Simulation summary

When holes in tin sesquioxide (Sn₂O₃) in #148 is calculated with HSE06 with spin–orbit coupling, the Seebeck coefficient at 600 K and a carrier concentration of 1e+18 cm⁻³ is 532 μV/K, the Seebeck coefficient at 600 K and a carrier concentration of 1e+19 cm⁻³ is 335 μV/K, the Seebeck coefficient at 600 K and a carrier concentration of 1e+20 cm⁻³ is 156 μV/K and the Seebeck coefficient at 600 K and a carrier concentration of 1e+21 cm⁻³ is 65 μV/K. We ran r2SCAN+rVV10 on Fm-3m SrF2(111) on Fm-3m Mg2Sn(111) and found that its work of separation per unit area is 0.535 J/m2, its shortest nearest-neighbor distance across the interface is 2.01 angstrom and its dipole-induced potential shift at the interface is -1.34 eV. We ran r2SCAN on LaNiRhSnP in P4/nmm and found that its DOS at the Fermi level is 0.59 per eV per atom. We ran r2SCAN on Cu5TeS4 in Pc and found that its calculated E_gap is 0.0 eV.